{"compound": "BaZr2F10", "space_group": "C2/c", "system": "n-type carriers", "method": "r²SCAN + spin-orbit coupling", "thermopower S with 1e+18 carriers/cm³ at 900 K [μV/K]": -768, "thermopower S with 1e+19 carriers/cm³ at 900 K [μV/K]": -569, "thermopower S with 1e+20 carriers/cm³ at 900 K [μV/K]": -371, "thermopower S with 1e+21 carriers/cm³ at 900 K [μV/K]": -171}
{"compound": "RbLiCrO4", "space_group": "P31c", "method": "r2SCAN", "hole eff. mass (ab plane) [m_e]": 8.1, "mh* along c [m_e]": 2.2}